Experimentally, Fe2O3 (hematite, R-3c) has a Grüneisen parameter of 1.99 (298 K). Experimentally, Fe2O3 (α, R-3c) has a linear thermal expansion coefficient of 8 10⁻⁶/K.
Q: What does r2SCAN+U give for β-Fe2O3?
A: The average linear thermal expansion coefficient at 300 K is 7.4 ppm/°C, the mean coefficient of linear thermal expansion from 300 to 1000 K is 8.9 ppm/°C, the full-QHA average linear expansion coefficient α at 300 K is 7.6 ppm/°C, the mode-averaged Grüneisen parameter ⟨γ⟩ at T = 300 K is 1.42, the thermal pressure slope α_V·K_T at 300 K is 4.3 MPa/K and the relative volume increase due to zero-point motion is 0.76 % of volume.